Simulation summary

With r²SCAN, we obtain for ZnIn2Se3 in R3m, no. 160 a formation energy of -0.66 eV/atom.